Computed values

compound & space group & theory & result \\
\hline
Heusler FeCo2Ge & Fm-3m & MACE-MPA-0 (machine-learned potential) & cell volume V (Z = 4) 188.5 Å³; volume per atom 11.78 Å³ \\
Nb$_{4}$Co$_{2}$Ag & Cmmm, #65 & PET-OMat-S (machine-learned potential) & unit cell volume (14 atoms) 220.9 Å³; volume per atom 15.78 Å³ \\
V$_{4}$Co$_{3}$Ni$_{5}$Sn$_{4}$ & P$\bar{4}$3m, #215 & PBE & unit cell volume 218.3 Å³; number of formula units Z 1 \\
RbLaSe$_{2}$ & R$\bar{3}$m, #166 & r2SCAN+rVV10 & unit-cell volume (hexagonal axes, Z = 3) 404.9 Å³; volume per atom 33.74 Å³ \\
Cd$_{6}$MnO$_{8}$ & Fm$\bar{3}$m, #225 & r2SCAN & volume of the conventional unit cell 793.8 Å³; number of formula units Z 4 \\
Gd$_{3}$SbO$_{7}$ & Cmcm, #63 & r2SCAN & cell volume V (44 atoms) 603.2 Å³ \\
WAl & P4/nmm & r2SCAN+D3(BJ)-ATM & unit cell volume 60.87 Å³; number of atoms in the cell 4 \\
ScSbRu$_{2}$O$_{6}$ & C2/m, #12 & MACE-MPA-0 (machine-learned potential) & cell volume (20 atoms) 236.9 Å³ \\
AgCu2PTe4 & I-42m & r2SCAN & volume of the unit cell (16 atoms) 432.4 Å³; volume per atom 27.02 Å³ \\
Y$_{2}$HfSnW$_{2}$O$_{12}$ & P2, #3 & r2SCAN & unit cell volume (36 atoms) 442.1 Å³ \\
MgCd$_{2}$Be$_{2}$Te$_{5}$ & I$\bar{4}$m2, #119 & PBEsol & unit cell volume (20 atoms) 575.1 Å³ \\
Mo$_{7}$Ir & Pm$\bar{3}$, #200 & LAK & conventional cell volume 129.2 Å³; number of formula units Z 1 \\
Zr4CN2O & Cmmm & r2SCAN & cell volume (16 atoms) 197.9 Å³ \\
Y$_{2}$CO & I4$_{1}$/amd, #141 & r2SCAN & volume of the unit cell 243.8 Å³; number of atoms in the cell 16 \\
HfZrS4 & P-4m2 & PET-OMat-S (machine-learned potential) & unit cell volume (6 atoms) 124.8 Å³ \\
Lu$_{4}$SnN$_{2}$S & P$\bar{6}$m2, #187 & PET-MAD-S 1.6 (machine-learned potential) & unit-cell volume (Z = 1) 141.8 Å³ \\
BiSb$_{3}$O$_{4}$Br$_{4}$ & Amm2, #38 & r2SCAN+D4 & conventional cell volume (Z = 2) 491.3 Å³ \\
filled skutterudite PrOs$_{4}$As$_{12}$ & - & r2SCAN & volume of the conventional unit cell (Z = 2) 629.7 Å³ \\
Al$_{4}$NAsSb$_{2}$ & R3m, #160 & rev-vdW-DF2 & unit-cell volume (hexagonal axes) 558.0 Å³; number of atoms in the cell 24 \\
SnSbSe$_{3}$ & R$\bar{3}$, #148 & PBEsol+D3(BJ) & unit cell volume (hexagonal axes) 771.6 Å³; number of formula units Z 6 \\
ScIn$_{2}$BN$_{4}$ & C2/m, #12 & PBEsol & unit cell volume 172.8 Å³; number of formula units Z 2 \\
ZnGeAs$_{2}$ & P$\bar{4}$m2, #115 & r2SCAN & unit cell volume 90.08 Å³; number of atoms in the cell 4 \\
Tl$_{4}$Si$_{5}$O$_{12}$ & C2/c, #15 & PBE0 & volume of the conventional unit cell (Z = 4) 1461 Å³; volume per atom 17.39 Å³ \\
Ag$_{2}$Zn$_{2}$AlGaTe$_{6}$ & P1, #1 & PBEsol & volume of the unit cell 350.9 Å³; number of atoms in the cell 12 \\